First-principles data

* MnNiPI (P3m1): DFT-PBE (remark: another spin order may be lower) net magnetic moment 3.04 μB/formula unit
* Cu3GeCl2F6 (C2/m): DFT-r2SCAN total magnetic moment 1.00 μB per formula unit
* hexagonal CrS (chromium(II) sulfide) (P63/mmc): DFT (LDA) (remark: not the ground state; doubtful: it relaxed to a cell whose proportions differ from the given one's by over 8%) magnetic moment 0.00 μB per formula unit
* tetragonal ScNa4As (P4/nmm): DFT-r2SCAN total magnetization per formula unit 0.00 μ_B
* monoclinic NiCdCl4 (C2/m): r²SCAN+U+rVV10 net magnetic moment 0.00 μB/formula unit
* rhombohedral Bi6O8S (R-3): DFT-r2SCAN magnetic moment 0.00 μB per formula unit
* orthorhombic ScBC (Cmcm): r²SCAN+rVV10 magnetic moment per formula unit 0.00 μB
* orthorhombic Th2CI3 (Pbcn): r²SCAN+D4 (remark: the magnetic order is undecided) magnetic moment per formula unit 1.00 μB
* tetragonal GdOF (gadolinium oxyfluoride) (P4/nmm): LDA+U (remark: other calculations of this phase find no net moment) magnetic moment 7.00 μB per formula unit
* monoclinic Cr2Tl3SbO6 (C2/m): PBE+U net magnetic moment 0.00 μB/formula unit
* rhombohedral IrCuO2 (R-3m): r²SCAN+U magnetic moment 0.00 μB/formula unit
* CuCo3O4 (Cmcm): r²SCAN+U total magnetization per formula unit 2.0 μ_B
* rhombohedral GaIr2Li5Si2 (R-3m): DFT-r2SCAN net moment 0.00 μB/formula unit
* Rb2Ni5Se5 (Pmmm): DFT-r2SCAN net magnetic moment 0.00 μB/formula unit
* tetragonal RuLa5Te4 (I4/m): DFT-r2SCAN magnetic moment per formula unit 0.00 μB
* tetragonal Cd2MgGe3P6 (I-42d): DFT-HSE06 magnetic moment 0.00 μB/formula unit
* tetragonal BiYGd (I4/mmm): DFT-HSE06 (remark: another spin order may be lower) total spin moment 8.55 μB/formula unit
* trigonal Na2SiP2O8 (P-3): DFT-r2SCAN total spin moment 0.00 μB/formula unit
* Fe3Pt2Ni (P4/mmm): WC (remark: not the ground state) total magnetization per formula unit 9.99 μ_B
* rhombohedral LuTmO3 (R-3): HSE06+D3 (remark: 4f moments left out) magnetic moment 0.00 μB per formula unit
* MgBe2Si2 (P-3m1): r²SCAN+rVV10 magnetic moment per formula unit 0.00 μB
* Zr2TlP (R-3m): r²SCAN+rVV10 magnetic moment 0.00 μB per formula unit
* monoclinic Mn4B3C (Pm): DFT-PBE net moment per formula unit 7.34 μB
* monoclinic NpLiBr5 (C2/c): r²SCAN+U magnetic moment per formula unit 0.00 μB